Compound  System  Theory  Remark  Result
amorphous Al2SiO5  In_Al center, site-to-site average  HSE06  this method missed its lab check; a learned potential made the glass; HSE06 spreads holes too much in silica; often inside a band  vertical charge transition level above the VBM, charge -1 to -2 5.95 eV; vertical CTL (-1 → -2) depth from the CBM -0.21 eV
amorphous Sc2O3  Cl on O's site, mean over sites  HSE06  this method missed its lab check; a learned potential made the glass; only 1 of 6 sites gave a value  vertical charge transition level above the VBM, charge 0 to +1 3.61 eV; vertical CTL (0 → +1) depth from the CBM 1.70 eV
amorphous InGaZnO4  N_i center, site-to-site average  HSE06  this method missed its lab check; a learned potential made the glass; only 2 of 6 sites gave a value  vertical charge transition level above the VBM, charge -2 to -3 3.70 eV; vertical CTL (-2 → -3) depth from the CBM -1.06 eV
amorphous SiO2  Y on Si's site, mean over sites  HSE06  this method missed its lab check; a learned potential made the glass; HSE06 spreads holes too much in silica  vertical charge transition level above the VBM, charge 0 to -1 4.76 eV; vertical CTL (0 → -1) depth from the CBM 2.74 eV; vertical charge transition level above the VBM, charge -1 to 0 0.96 eV; vertical CTL (-1 → 0) depth from the CBM 6.54 eV
amorphous Hf2Si2N2O5  La_Hf center, site-to-site average  HSE06  this method missed its lab check in oxides; a learned potential made the glass; only 2 of 6 sites gave a value  vertical charge transition level above the VBM, charge -1 to 0 -0.03 eV; vertical CTL (-1 → 0) depth from the CBM 4.33 eV
amorphous SiN1.333  Ce_Si center, site-to-site average  HSE06  this method missed its lab check in oxides; a learned potential made the glass; only 1 of 6 sites gave a value  vertical charge transition level above the VBM, charge 0 to +1 0.08 eV; vertical CTL (0 → +1) depth from the CBM 4.35 eV
amorphous AlN  Zr on Al's site, mean over sites  HSE06  this method missed its lab check in oxides; a learned potential made the glass; only 1 of 6 sites gave a value  vertical charge transition level above the VBM, charge 0 to -1 3.80 eV; vertical CTL (0 → -1) depth from the CBM -0.38 eV
amorphous Al2HfO5  Co_i center, site-to-site average  HSE06  this method missed its lab check; a learned potential made the glass  vertical charge transition level above the VBM, charge +4 to +3 1.09 eV; vertical CTL (+4 → +3) depth from the CBM 4.69 eV; vertical charge transition level above the VBM, charge +3 to +2 2.50 eV; vertical CTL (+3 → +2) depth from the CBM 3.23 eV; vertical charge transition level above the VBM, charge +2 to +1 4.88 eV; vertical CTL (+2 → +1) depth from the CBM 0.85 eV
amorphous Al3NO3  Ga_Al center, site-to-site average  HSE06  this method missed its lab check in oxides; a learned potential made the glass  vertical charge transition level above the VBM, charge -1 to 0 2.33 eV; vertical CTL (-1 → 0) depth from the CBM 2.25 eV; vertical charge transition level above the VBM, charge -2 to -1 1.12 eV; vertical CTL (-2 → -1) depth from the CBM 3.43 eV
amorphous SnO2  v_Sn center, site-to-site average  HSE06  this method missed its lab check; a learned potential made the glass; only 2 of 6 sites gave a value  vertical charge transition level above the VBM, charge -3 to -2 0.60 eV; vertical CTL (-3 → -2) depth from the CBM 1.78 eV
amorphous LaAlO3  v_O center, site-to-site average  HSE06  this method missed its lab check; a learned potential made the glass; only 2 of 6 sites gave a value  vertical charge transition level above the VBM, charge 0 to -1 5.77 eV; vertical CTL (0 → -1) depth from the CBM -0.47 eV
amorphous ZrSiO4  Cu_i center, site-to-site average  HSE06  this method missed its lab check; a learned potential made the glass  vertical charge transition level above the VBM, charge +2 to +1 3.47 eV; vertical CTL (+2 → +1) depth from the CBM 2.09 eV; vertical charge transition level above the VBM, charge +1 to +2 0.20 eV; vertical CTL (+1 → +2) depth from the CBM 5.37 eV; vertical charge transition level above the VBM, charge 0 to +1 3.33 eV; vertical CTL (0 → +1) depth from the CBM 2.23 eV
amorphous La2Si2O7  Si on O's site, mean over sites  HSE06  this method missed its lab check; a learned potential made the glass; only 2 of 6 sites gave a value  vertical charge transition level above the VBM, charge +2 to +1 5.64 eV; vertical CTL (+2 → +1) depth from the CBM 0.10 eV
amorphous La2Hf2O7  Ag_i center, site-to-site average  HSE06  this method missed its lab check; a learned potential made the glass  vertical charge transition level above the VBM, charge 0 to -1 4.72 eV; vertical CTL (0 → -1) depth from the CBM 0.61 eV; vertical charge transition level above the VBM, charge -1 to 0 2.36 eV; vertical CTL (-1 → 0) depth from the CBM 2.97 eV
amorphous Al2MgO4  Nb_Al center, site-to-site average  HSE06  this method missed its lab check; a learned potential made the glass; only 1 of 6 sites gave a value  vertical charge transition level above the VBM, charge 0 to -1 5.55 eV; vertical CTL (0 → -1) depth from the CBM -0.48 eV
amorphous HfSiO4  vanadium incorporated on the hafnium site, site-to-site average  HSE06  this method missed its lab check; a learned potential made the glass  vertical charge transition level above the VBM, charge -1 to 0 1.78 eV; vertical CTL (-1 → 0) depth from the CBM 4.16 eV; vertical charge transition level above the VBM, charge -1 to -2 6.05 eV; vertical CTL (-1 → -2) depth from the CBM -0.13 eV; vertical charge transition level above the VBM, charge -2 to -1 3.64 eV; vertical CTL (-2 → -1) depth from the CBM 2.29 eV
amorphous HfO2  S_O center, site-to-site average  HSE06  this method missed its lab check; a learned potential made the glass; only 1 of 6 sites gave a value  vertical charge transition level above the VBM, charge 0 to -1 5.46 eV; vertical CTL (0 → -1) depth from the CBM 0.26 eV
amorphous Si4N2O5  v_N center, site-to-site average  HSE06  this method missed its lab check in oxides; a learned potential made the glass; HSE06 spreads holes too much in silica; only 2 of 6 sites gave a value  vertical charge transition level above the VBM, charge +1 to 0 4.88 eV; vertical CTL (+1 → 0) depth from the CBM 0.76 eV
amorphous In2O3  Mn_In center, site-to-site average  HSE06  this method missed its lab check; a learned potential made the glass; only 1 of 6 sites gave a value  vertical charge transition level above the VBM, charge +1 to 0 2.87 eV; vertical CTL (+1 → 0) depth from the CBM -0.66 eV
amorphous ZrO2  Re_Zr center, site-to-site average  HSE06  this method missed its lab check; a learned potential made the glass  vertical charge transition level above the VBM, charge +3 to +2 2.76 eV; vertical CTL (+3 → +2) depth from the CBM 2.45 eV; vertical charge transition level above the VBM, charge +2 to +3 0.68 eV; vertical CTL (+2 → +3) depth from the CBM 4.53 eV; vertical charge transition level above the VBM, charge +2 to +1 3.64 eV; vertical CTL (+2 → +1) depth from the CBM 1.57 eV
amorphous ZnSnO3  C_O center, site-to-site average  HSE06  this method missed its lab check; a learned potential made the glass; only 2 of 6 sites gave a value  vertical charge transition level above the VBM, charge +1 to +2 1.29 eV; vertical CTL (+1 → +2) depth from the CBM 1.29 eV; vertical charge transition level above the VBM, charge -1 to -2 3.25 eV; vertical CTL (-1 → -2) depth from the CBM -0.75 eV
amorphous Zr2Al2O7  B_i center, site-to-site average  HSE06  this method missed its lab check; a learned potential made the glass; only 2 of 6 sites gave a value  vertical charge transition level above the VBM, charge +2 to +1 4.94 eV; vertical CTL (+2 → +1) depth from the CBM 0.42 eV
amorphous SrTiO3  Ga_Ti center, site-to-site average  HSE06  this method missed its lab check; a learned potential made the glass  vertical charge transition level above the VBM, charge 0 to -1 2.92 eV; vertical CTL (0 → -1) depth from the CBM 1.92 eV
amorphous TeO2  N_i center, site-to-site average  HSE06  this method missed its lab check; a learned potential made the glass; only 1 of 6 sites gave a value  vertical charge transition level above the VBM, charge -1 to -2 4.05 eV; vertical CTL (-1 → -2) depth from the CBM -0.17 eV